First-principles data

Compound & Symmetry & Method & Result \\
\hline
CaAu$_2$ & No. 74 & r2SCAN & cell volume (12 atoms) 268.3 Å³ \\
Ta$_2$Nb$_3$N$_5$ & No. 71 & r2SCAN & cell volume 215.0 Å³; number of atoms in the cell 20; volume per atom 10.75 Å³ \\
VB$_3$ & No. 12 & BEEF-vdW & cell volume (16 atoms) 124.3 Å³ \\
Cr5Fe3 & Cmmm & r2SCAN & cell volume 201.8 Å³; number of atoms in the cell 16; volume per atom 12.61 Å³ \\